{"compound": "AlSb/AlGaSb (37.5% Al) heterostructure on Al0.375Ga0.625Sb(001)", "method": "HSE06+SOC", "electron barrier from the first layer into the second [eV]": -0.160, "hole barrier from the first layer into the second [eV]": -0.281, "calculated first layer's gap [eV]": 1.489, "calculated second layer's gap [eV]": 1.048}
{"compound": "L10 RhV", "method": "optB88-vdW", "density of states within about 0.4 eV of the Fermi level [states/eV per atom]": 1.107}
{"compound": "Nb6PtSn", "space_group": "Pm-3", "method": "DFT-r2SCAN", "mean field temperature [K]": 43, "magnon bandwidth [meV]": 266}
{"compound": "CaLaCoNbO6", "space_group": "Pc", "method": "DFT-r2SCAN", "net moment [μB/atom]": 0.00}
{"compound": "KN3(112)/WSe2(0001)", "method": "r2SCAN+rVV10", "work of separation [J/m²]": 0.271, "shortest distance across [Å]": 3.14, "interface dipole [eV]": -0.110}
{"compound": "Mg4Se3Te", "space_group": "R3m, #160", "system": "Te_i defect, optimal growth conditions for forming the defect", "method": "r2SCAN+rVV10 with HSE06 band edges", "remark": "further charges may be stable", "formation energy with Fermi level at valence band top (charge 0) [eV]": 2.16, "formation energy with Fermi level at valence band top (charge -1) [eV]": 4.39}
{"compound": "Ru3Ta", "space_group": "P-6m2, #187", "system": "dilute-limit Al incorporation", "method": "DFT-r2SCAN", "remark": "it replaces Ta", "heat of solution at saturation [eV]": 0.20, "change of volume [Å³ per solute atom]": -3.8}
{"compound": "FeNi6Ti", "space_group": "P4/mmm, #123", "method": "DFT-r2SCAN", "mean Bader basin volume (Ti) [Å³]": 8.8, "mean Bader basin volume (Fe) [Å³]": 10.1, "mean Bader basin volume (Ni) [Å³]": 11.7}
{"compound": "Al4Ga2O9", "space_group": "P-3c1, #165", "method": "DFT-r2SCAN", "energy above hull [meV/atom]": 14, "cohesive energy [eV/atom]": 5.93, "density [g/cm³]": 4.88}
{"compound": "Au3Ba2Ca2", "space_group": "C2/m, #12", "method": "DFT-r2SCAN", "resistivity times mean free path along worst axis [×10⁻¹⁶ Ω m²]": 45.8}
{"compound": "amorphous Ge27As18Te55", "method": "r2SCAN with HSE06's shift", "remark": "a learned potential made the glass; this method failed a lab check: Tauc gap, between like materials", "calculated Tauc gap [eV]": 0.608}
{"compound": "Co4Hf3MgSb4", "space_group": "P-43m, #215", "system": "double counting: fixed, bands: r2scan, kelvin: 600, wavelength: 5000", "method": "r2SCAN+DMFT at 600 K with no U on the anions and a fixed double counting", "paramagnet's gap in DMFT's optics [eV]": 0.0, "reflectance at 5000 nm by DMFT [%]": 85, "absorption coefficient at 5000 nm by DMFT [per μm]": 22.6, "weight of the conductivity under 0.5 eV by DMFT, as a share of the bands' [%]": 80, "solar absorptance of a flat surface by DMFT [%]": 59, "daylight transmittance of a metal's 10 nm film by DMFT [%]": 28}
{"compound": "thallium lead iodide", "space_group": "Cmcm, #63", "method": "r2SCAN+rVV10", "bulk over shear modulus": 3.21, "longitudinal sound speed [km/s]": 2.19, "transverse sound speed [km/s]": 1.03, "mean sound speed [km/s]": 1.16, "Debye temperature [K]": 100, "minimum lattice thermal conductivity [W/(m K)]": 0.20}
{"compound": "La2MgPd4Zn3", "space_group": "P-4m2, #115", "method": "DFT-r2SCAN", "wavelength (dip in reflectance) [nm]": 400, "reflectance (dip in reflectance) [%]": 42}
{"compound": "Sr2PdBi2", "space_group": "C2/m", "method": "r2SCAN+rVV10", "states at the Fermi level [per eV per atom]": 0.56}
{"compound": "Ag15Ba2Ga2", "space_group": "R-3m, #166", "method": "DFT-r2SCAN", "energy of formation [eV/atom]": -0.09}